First-principles data

Y2Cu2Sb [P4/mbm] by r2SCAN meta-GGA => average Bader charge of Y 1.60 e, average Bader charge of Cu -1.03 e, average Bader charge of Sb -1.13 e
strontium peroxide [P3$_{1}$21] by HSE06 hybrid DFT => computed direct band gap 5.64 eV
Ir$_{5}$Al$_{6}$ [Immm] by DFT (PBEsol) => lowest zone-center optical phonon frequency (negative if imaginary) 102.2 cm-1
LiUPuS$_{4}$ [Imma] by r2SCAN+rVV10 => saturation magnetic polarisation J$_{s}$ 0.13 T
AgAuSe [P2$_{1}$/m] by WC => computed energy gap 0.8 eV
Sm2O2(CN2) [P-3m1], interstitial N by r2SCAN with HSE06 band edges (remark: further charges may be stable) => ZPL energy for electron capture by the 0 charge state 2.81 eV, Franck–Condon shift for electron capture at charge 0 1.40 eV, mean phonon energy ħω for electron capture at q = 0 90 meV, classical barrier height E$_{b}$ for radiationless electron capture at defect charge 0 0.36 eV, emission maximum assuming radiative electron capture by a center of charge 0 1.42 eV, spectral width of the emission at T = 300 K (e⁻ capture, initial q = 0) 0.86 eV
Mg$_{14}$ZnVO$_{16}$ [P4/mmm] by r2SCAN+U => net magnetization 0.0 μB/atom
C$_{12}$H$_{22}$Br$_{2}$ [C2/c] by r2SCAN+rVV10 => C$_{11}$ 29.7 GPa, C$_{12}$ 7.5 GPa, C$_{13}$ 7.5 GPa, C$_{22}$ 25.0 GPa, C$_{23}$ 4.2 GPa, C$_{33}$ 21.7 GPa
NaSrLaF$_{6}$ [P3], oxygen substitutional on fluorine (O$_{\mathrm{F}}$) (next to 8 F, 1 La, 1 Na and 2 Sr), 5.56% O doping by evGW0@r2SCAN (remark: doubtful) => computed max. energy gap near E$_{F}$ 6.059 eV
Rb$_{2}$N$_{2}$Te [C2/c] by r2SCAN+rVV10 => energy above the convex hull 0.0 meV/atom, atomisation energy per atom 3.52 eV atom⁻¹, ρ$_{calc}$ 3.52 g/cm³, SOC-corrected formation energy -0.764 eV atom⁻¹
Bi4Se3S3 [Pmc21], Se vacancy, site 2a at 0 0.05 0.71 by DD-RSH-CAM (remark: further charges may be stable) => (2+/0) charge transition level above the VBM 1.39 eV, (2+/0) charge transition level below the CBM 0.22 eV
non-crystalline Si$_{21.7}$Sc$_{7.7}$Al$_{3.8}$Ta$_{1.7}$O$_{65}$ by r2SCAN meta-GGA (remark: a learned potential made the glass) => ΔE$_{form}$ -3.073 eV atom⁻¹
fergusonite YNbO4 [C2/c], interstitial Nb by r2SCAN with HSE06 band edges => unpaired-spin count for q = -1 0.00
LiInRh$_{4}$O$_{8}$ [F-43m] by r2SCAN meta-GGA => modulus of elasticity in shear 48.9 GPa, Young's modulus 133 GPa, Poisson's ratio 0.36, ρ$_{calc}$ 6.79 g/cm³, bulk modulus 165 GPa, universal elastic anisotropy index 0.23
ilmenite cadmium titanate [R-3] by r2SCAN meta-GGA => mean on-site force constant Φ$_{ii}$ of Cd 142 N/m, mean on-site force constant Φ$_{ii}$ of Ti 349 N/m, mean on-site force constant Φ$_{ii}$ of O 194 N/m
L10 iron palladium [P4/mmm] by r2SCAN meta-GGA => mean atomic volume 14 Å3/atom
TlPbFeF6 [P3] by r2SCAN+U => energy above the convex hull 31 meV/atom, ρ$_{calc}$ 6.79 g/cm³, SOC-corrected formation energy -2.395 eV atom⁻¹
C$_{3}$H$_{20}$N$_{4}$O$_{10}$ [Fmm2], at 1 GPa by r2SCAN+D3(BJ) => maximum first-shell bond length around oxygen 1.287 Å, volumetric change -3.153 %
C15H11NO2S [P-1] by r2SCAN+rVV10 => electron effective mass 9.20 m_0
Sc2MgTi [P4/mmm] by r2SCAN meta-GGA => spectral width of the indefinite-permittivity range 0.00 eV, average interband ε₂ between 800 and 2500 nm 40
TlCrBr2F [P4/mmm] by HSE06 hybrid DFT => largest magnitude of the magnetisation integrated over one Cr-centred atomic sphere 3.08 Bohr magnetons
YbNi$_{2}$Zn$_{3}$ [P6/mmm] by r2SCAN meta-GGA => ε$_{2}$^inter(3 eV) 12, ε$_{2}$^inter(5 eV) 4.0
Cd$_{2}$Zn$_{3}$Se$_{3}$Te$_{2}$ [Cm], fixed Mg$_{2}$Zn$_{3}$Se$_{3}$Te$_{2}$ cell by DFT (PBEsol) => electron effective mass 0.07 m_0
LiMgInBr$_{6}$ [P-31c] by r2SCAN+rVV10 => main component V$_{zz}$ of the EFG tensor at Li -0.022 ×10²¹ V/m², Li quadrupolar asymmetry parameter η$_{Q}$ 0.00, abs(C$_{Q}$) for Li 0.021 MHz, position of the highest-frequency peak in the lithium NQR spectrum 0.011 MHz, main component V$_{zz}$ of the EFG tensor at Mg 0.028 ×10²¹ V/m², Mg quadrupolar asymmetry parameter η$_{Q}$ 0.00